SrRhPb (C2/m); r2SCAN meta-GGA; unit cell volume: 323.5 Å³; number of atoms in the cell: 12; volume per atom: 26.96 Å³
Na4Al2Sc2Te3Se5 (Cm); PET-OMat-S (machine-learned potential); volume of the unit cell: 802.2 Å³; number of formula units Z: 2; volume per atom: 25.07 Å³
Cu5RuO4 (P-1); r2SCAN meta-GGA; cell volume V: 906.4 Å³; number of atoms in the cell: 80
Ni6TiSi4 (P-6m2); HSEsol; unit cell volume: 125.1 Å³; number of atoms in the cell: 11